| Formula | Space group | Theory | Result |
|---|---|---|---|
| NbNi2Zn | P4/mmm, tetragonal | OFR2 | unit cell volume (Z = 1) 50.74 Å³ |
| TiZn2 | R3m, rhombohedral | r2SCAN+D4 | unit cell volume (hexagonal axes, Z = 3) 134.1 Å³ |
| MgMoO4 | P21/c | LDA | unit cell volume (Z = 4) 635.2 Å³; volume per atom 26.47 Å³ |
| Cs2TeS2 | Cmc21 | PET-OMat-S (machine-learned potential) | unit cell volume (Z = 4) 780.1 Å³ |